Simulation summary

When cubic HgRbBr3 (Pm-3m, No. 221) is calculated with DFT-PBEsol, the unit cell volume is 168.3 Å³ and the number of formula units Z is 1.